## Nb₂V₂C₃ (space group R3m, rhombohedral)
DFT-LDA results
N(E) within ~0.4 eV of EF: 0.611 states/eV per atom

## NaCu₄O(PO₄)₂Cl (space group P2₁/c, monoclinic)
DFT (r2SCAN) results
hole effective mass along b: 3.5 m_e
effective hole mass parallel to a: 6.2 m_e

## Sr₂Mg₅Ag₄ (space group Immm, orthorhombic)
DFT (r2SCAN) results
Re(ε) at 633 nm: -16
ε″(633 nm): 8.9

## Mg2TeS (space group I-42d)
r²SCAN+rVV10 results
isochoric specific heat capacity (298 K): 0.435 kJ/(kg K)

## KInS (space group Cmcm, orthorhombic), (001) facet, d_slab = 6.0 Å
DFT-LDA results
remark: doubtful: it includes the strain energy of another functional's geometry
surface energy per unit area: 0.33 J/m^2

## CeHf₇O₁₆ (space group P1, triclinic)
DFT (r2SCAN) results
electron Fröhlich parameter αe: 24.2
hole Fröhlich parameter αh: 3.55
binding energy of the hole polaron: 268 meV
hole effective mass including the polaron correction: 5.9 m_e
effective longitudinal optical phonon frequency: 72 meV

## Ba₀.₅Sr₀.₅Hf₀.₇₅Sn₀.₂₅O₃/Pb₀.₅Sr₀.₅SnO₃ heterojunction grown on Ba₀.₅Sr₀.₅Hf₀.₇₅Sn₀.₂₅O₃(001)
a dielectric-dependent hybrid + spin-orbit coupling results
valence-band offset (Ba0.5Sr0.5Hf0.75Sn0.25O3 minus Pb0.5Sr0.5SnO3): -0.872 eV
computed band gap of Ba₀.₅Sr₀.₅Hf₀.₇₅Sn₀.₂₅O₃: 6.441 eV
computed band gap of Pb0.5Sr0.5SnO3: 3.136 eV

## RhPd₆Au (space group P4/mmm, tetragonal)
DFT (r2SCAN) results
enthalpy of formation: 0.00 eV/atom

## Li₂C₆H₄O₈S₂·2H₂O (space group P1̄, triclinic), N_O defect, Wyckoff position 2i (0.11, 0.86, 0.65), chemical potentials set by the decomposition products
r²SCAN+rVV10 with HSE06 band edges results
remark: further charges may be stable
defect formation enthalpy with the Fermi energy at midgap: 1.64 eV

## KGdW₂O₈ (space group C2/c, monoclinic)
HSE06, on the structure from r²SCAN+U results
ion-clamped dielectric constant: 3.88

## Fe₃Rh₄Ir (space group Pmma, orthorhombic)
DFT (r2SCAN) results
magnetic moment per atom: 0.00 μ_B/atom

## HgCdTe2 (space group P3m1), interstitial Cd, in the growth that favours it most
r²SCAN+rVV10 with HSE06 band edges results
remark: further charges may be stable
defect formation energy at the valence band maximum (q = +2): 0.48 eV

## InBN₂ (space group P3m1, trigonal)
rMS-RPBEl results
hole effective mass (harmonic mean over directions): 0.343 m_e

## Ga₂B₃N₅ (space group Cm, monoclinic), biaxial ε∥ = -0.75%, (010) plane
PET-MAD-S 1.6 (machine-learned potential) results
average volume per atom: 7.7 Å³/atom

## RbLi₂SeCl (space group I4mm, tetragonal)
DFT (r2SCAN) results
CBM effective mass: 0.41 m_e

## AgMnF₆ (space group P1̄, triclinic)
r²SCAN+U results
G: 17.6 GPa
E-modulus: 45.1 GPa
Poisson's ratio ν: 0.28
calculated density: 4.53 g cm⁻³
bulk modulus B: 32.3 GPa
universal anisotropy index A^U: 4.6

## RbCu₂(SO₄)₂(OH)·H₂O (space group Cm, monoclinic)
r²SCAN+U results
TN: 4.2 K
magnetic ordering temperature in the mean-field approximation: 7.0 K
θCW: -3.4 K
spin-wave bandwidth: 4.3 meV
maximum magnon velocity: 1.3 km/s
slowest magnon speed: 0.59 km/s

## CuAgAl (space group I4mm)
DFT (r2SCAN) results
Re(ε) at 633 nm: -9.6
ε″(633 nm): 12

## C26H34N2O4 (space group P-1)
r²SCAN+rVV10 results
average volume per atom: 8.2 Å³/atom

## CCl₂F₂ (space group Fdd2, orthorhombic), at 2 GPa
HSE06+D3 results
computed lowest direct bandgap: 7.533 eV

## double perovskite Ba₂MgMoO₆, (100) facet, terminated by O over 2 Ba, from the bulk band edges
DFT (r2SCAN) results
CBM depth below vacuum: 1.72 eV

## GeTcO₄ (space group P2/c, monoclinic)
DFT (r2SCAN) results
magnetic moment per atom: 0.00 μ_B/atom

## ScLaPt₂Al₂ (space group P3̄m1, trigonal)
hybrid DFT (HSE06) results
frequency of the lowest Γ-point optical mode (negative values denote imaginary frequencies): 65.18 cm^-1

## scheelite-type NaLaMo₂O₈ (space group I4̄, tetragonal)
hybrid DFT (HSE06) results
computed smallest valence-to-conduction band separation at the same k-point: 5.05 eV
computed band gap with SOC: 4.98 eV